Simulation summary

Ag2HgSnS2Te2 (Fmm2), Cd substituting for Ag, 1 in 8 | PBEsol | substitution energy E_sub -0.41 eV